- rhombohedral IrZnF6 [No. 148]: r2SCAN meta-GGA net magnetic moment 1.00 μB per formula unit
- orthorhombic PtLaNa4Si3 [No. 59]: r2SCAN meta-GGA net magnetic moment 0.00 μB per formula unit
- B2 HfCo: SCAN net magnetic moment 1.02 μB per formula unit
- trigonal Ta2Al2Li2O9 [No. 165]: r2SCAN meta-GGA net magnetic moment 0.00 μB per formula unit
- orthorhombic NpCuBa2S5 [No. 36]: r2SCAN+rVV10 net magnetic moment 0.00 μB per formula unit
- tetragonal FeSr2O2Cl2 [No. 139]: r2SCAN-L (remark: another spin order may be lower) net magnetic moment 3.60 μB per formula unit
- cubic NbLi3S4 [No. 215]: r2SCAN meta-GGA net magnetic moment 0.00 μB per formula unit
- monoclinic TiHf2O6 [No. 14]: DFT (PBE) net magnetic moment 0.00 μB per formula unit
- orthorhombic PtTi3P2 [No. 31]: r2SCAN+rVV10 net magnetic moment 0.00 μB per formula unit
- orthorhombic Al6AgNi2Co6 [No. 69]: N12 (remark: another spin order may be lower) net magnetic moment 6.42 μB per formula unit
- rhombohedral Co3Fe4 [No. 166]: r2SCAN+rVV10 net magnetic moment 16.79 μB per formula unit
- trigonal Mg2SrAs2 [No. 164]: HSEsol net magnetic moment 0.00 μB per formula unit
- orthorhombic W9Ce2O27 [No. 47]: r2SCAN meta-GGA (remark: the magnetic order is undecided) net magnetic moment 0.00 μB per formula unit
- rhombohedral InPbO2 [No. 166]: r2SCAN meta-GGA net magnetic moment 0.00 μB per formula unit
- USb2O6 [C2/m]: r2SCAN+U+rVV10 net magnetic moment 0.00 μB per formula unit
- FeNbO4 [I-4m2]: r2SCAN+U net magnetic moment 0.00 μB per formula unit
- monoclinic TaZr3N2 [No. 11]: r2SCAN meta-GGA net magnetic moment 0.00 μB per formula unit
- monoclinic Al3GaFe4 [No. 10]: revTPSS net magnetic moment 0.00 μB per formula unit
- triclinic CuRu2P4O14 [No. 2]: r2SCAN meta-GGA net magnetic moment 3.00 μB per formula unit
- inverse Heusler Mn2CoAl [F-43m]: r2SCAN meta-GGA net magnetic moment 8.0 μB per formula unit
- tetragonal Cd5Si5Sb2As8 [No. 82]: r2SCAN meta-GGA net magnetic moment 0.00 μB per formula unit
- Nb3Ir3Pt2 [P42/n]: r2SCAN meta-GGA net magnetic moment 0.00 μB per formula unit
- tetragonal Al5CoSc [No. 123]: DFT (PBE) net magnetic moment 0.00 μB per formula unit
- MnFeGe [Cmcm]: DFT (PBEsol) (remark: another spin order may be lower) net magnetic moment 2.7 μB per formula unit